First-principles data

With LAK, we obtain for MgY2Ag (space group P4/mmm, No. 123) a cell volume (Z = 1) of 106.9 Å³.
Calculations on ZrTiGe4 (space group Amm2, No. 38) with PET-MAD-S 1.6 (machine-learned potential) yield a cell volume of 205.7 Å³ and a number of formula units Z of 2.